DFT results

compound	space group	method	magnetocrystalline anisotropy constant [MJ/m³]	magnetic anisotropy energy (MAE) [meV per magnetic atom]
AlFeMn2	Pmm2	r2SCAN with spin–orbit coupling	1.00	0.11
WCrRh6	P-6m2	r2SCAN with spin–orbit coupling	0.32	0.22